Ta2RhAu (P4/mmm) by DFT (r2SCAN) -> EFG asymmetry parameter η at the Ta site 0.00
Sn4Cu3CaO12 (Im-3) by DFT (r2SCAN) -> EFG asymmetry parameter η at the Sn site 0.00, electric field gradient V_zz at O -8.37 ×10²¹ V/m², EFG asymmetry parameter η at the O site 0.55, absolute value of the nuclear quadrupole coupling constant of oxygen 5.18 MHz, highest zero-field quadrupole resonance frequency of the O nuclei 1.48 MHz
Au2YSi2 (I4/mmm) by DFT (r2SCAN) -> EFG asymmetry parameter η at the Si site 0.00
Al3PdIr2Zr2Hf (Amm2) by DFT (r2SCAN) -> EFG asymmetry parameter η at the Hf site 0.09, electric field gradient V_zz at Zr 7.06 ×10²¹ V/m², EFG asymmetry parameter η at the Zr site 0.23
Ir2RhHf (P4/mmm) by DFT (r2SCAN) -> EFG asymmetry parameter η at the Hf site 0.00, electric field gradient V_zz at Rh -2.57 ×10²¹ V/m², EFG asymmetry parameter η at the Rh site 0.00
Pt2TbSi2 (I4/mmm) by DFT (r2SCAN) -> EFG asymmetry parameter η at the Si site 0.00
Al2LiKI8 (P-3) by r2SCAN+rVV10 -> EFG asymmetry parameter η at the Al site 0.00, absolute value of the nuclear quadrupole coupling constant of aluminum 0.653 MHz, highest zero-field quadrupole resonance frequency of the Al nuclei 0.196 MHz
Zn3Pt2RhZrY2 (Amm2) by DFT (r2SCAN) -> EFG asymmetry parameter η at the Y site 0.99, electric field gradient V_zz at Zr 2.40 ×10²¹ V/m², EFG asymmetry parameter η at the Zr site 0.38, absolute value of the nuclear quadrupole coupling constant of zirconium 10.2 MHz, highest zero-field quadrupole resonance frequency of the Zr nuclei 2.99 MHz
CuPtZr (I4mm) by DFT (r2SCAN) -> EFG asymmetry parameter η at the Zr site 0.00, electric field gradient V_zz at Cu -1.42 ×10²¹ V/m², EFG asymmetry parameter η at the Cu site 0.00
AuSmGe (P63mc) by DFT (r2SCAN) -> EFG asymmetry parameter η at the Ge site 0.00
Bi4GaIn3 (P-43m) by r2SCAN+rVV10 -> EFG asymmetry parameter η at the Bi site 0.00, absolute value of the nuclear quadrupole coupling constant of bismuth 364 MHz, highest zero-field quadrupole resonance frequency of the Bi nuclei 60.7 MHz
Cs2NaVCl6 (Fm-3m) by r2SCAN+U+rVV10 -> EFG asymmetry parameter η at the V site 0.00, absolute value of the nuclear quadrupole coupling constant of vanadium 9.26 MHz, highest zero-field quadrupole resonance frequency of the V nuclei 1.98 MHz, electric field gradient V_zz at Cl 9.68 ×10²¹ V/m², EFG asymmetry parameter η at the Cl site 0.21, absolute value of the nuclear quadrupole coupling constant of chlorine 19.1 MHz
Pt2RuTa (P4/mmm) by DFT (r2SCAN) -> EFG asymmetry parameter η at the Ta site 0.00, electric field gradient V_zz at Ru -3.18 ×10²¹ V/m², EFG asymmetry parameter η at the Ru site 0.00
PtLaGeSi2 (I4mm) by DFT (r2SCAN) -> EFG asymmetry parameter η at the La site 0.00, electric field gradient V_zz at Ge -3.77 ×10²¹ V/m², EFG asymmetry parameter η at the Ge site 0.00
Mn4MgCu3O12 (Im-3) by r2SCAN+U -> EFG asymmetry parameter η at the Mn site 0.00, absolute value of the nuclear quadrupole coupling constant of manganese 11.7 MHz, highest zero-field quadrupole resonance frequency of the Mn nuclei 3.50 MHz, electric field gradient V_zz at O -8.75 ×10²¹ V/m², EFG asymmetry parameter η at the O site 0.76, absolute value of the nuclear quadrupole coupling constant of oxygen 5.42 MHz